DFT results

Formula, Space group, System, Method, Remark, Result, experiment
Nb4Pd3PtSi8, I-42m, -, PET-OMat-S (machine-learned potential), -, volume per atom 15.4 Å3/atom, -
ZnSiP2, Pna21, -, PBE0, -, theoretical min. direct gap 2.962 eV, "ZnSiP2 (I-42d): smallest direct gap = 2.96 eV (300 K, electroreflectance)"
Li8Nb2O9, P-1, "magnesium substitutional on lithium, on the 2i (0.29, 0.63, 0.05) site", HSE06 hybrid DFT, further charges may be stable, ε(+1/0) − E_v 4.40 eV; donor ionization energy (+1/0) 0.54 eV, -
In, P6_3/mmc, -, r2SCAN meta-GGA, -, real part of the dielectric function at 633 nm -44; imaginary relative permittivity (2nk) at 633 nm 13, -